Within GGA-PBEsol, HfTiGe2 (Pmn21) is found to have a cell volume of 135.3 Å³ and a number of formula units Z of 2. tetragonal BiOBr (P4/nmm) was studied in rev-vdW-DF2, where its unit-cell volume equals 127.6 Å³, its number of formula units Z equals 2 and its volume per atom equals 21.26 Å³. Within r2SCAN+rVV10, rhombohedral At4Rb3Tl (R-3m, No. 166) is found to have a unit cell volume (hexagonal axes) of 1200 Å³, a number of atoms in the cell of 24 and a volume per atom of 50.00 Å³. Hf5Ga3 (P63/mcm) was studied in GGA-PBE, where its unit cell volume equals 316.6 Å³ and its number of formula units Z equals 2. monoclinic AlB2N3 (Cm, No. 8) was studied in GGA-PBE, where its volume of the unit cell (Z = 2) equals 105.8 Å³. Within r2SCAN+rVV10, triclinic GeN2SSi (P-1, No. 2) is found to have a volume of the unit cell (70 atoms) of 1054 Å³. Within r2SCAN meta-GGA, monoclinic Cu3KS2 (C2/m, No. 12) is found to have a cell volume (Z = 4) of 426.5 Å³. hexagonal Ag2Ba (P6/mmm, No. 191) was studied in r2SCAN meta-GGA, where its unit-cell volume (3 atoms) equals 89.22 Å³. Within GGA-PBEsol, monoclinic Al2CoNi (P2_1, No. 4) is found to have a volume of the unit cell (Z = 2) of 95.03 Å³. hexagonal C2WZr (P-6m2, No. 187) was studied in PET-OMAD-S (machine-learned potential), where its cell volume (Z = 1) equals 46.32 Å³. orthorhombic In6PSb5 (Pmm2, No. 25) was studied in PET-OMAD-S (machine-learned potential), where its conventional cell volume equals 394.3 Å³ and its number of atoms in the cell equals 12. tetragonal Ag2KPS4 (I-42m, No. 121) was studied in GGA-PBEsol, where its unit cell volume equals 350.3 Å³ and its number of atoms in the cell equals 16.